When trigonal MgYAlSi$_2$ [P3m1] is calculated with vdW-DF3-opt1, the cell volume V is 105.0 Å³, the number of formula units Z is 1 and the volume per atom is 21.00 Å³. When tetragonal SrCaMn$_2$Bi$_2$H$_2$ [P4mm] is calculated with HSE06, the cell volume V is 176.6 Å³ and the number of formula units Z is 1. When inverse perovskite Sr$_3$GeO [Pnma] is calculated with r²SCAN+rVV10, the cell volume V (Z = 4) is 508.4 Å³. We ran r²SCAN+U on CrNpF6 [R-3] and found that its cell volume V (hexagonal axes, Z = 3) is 361.2 Å³.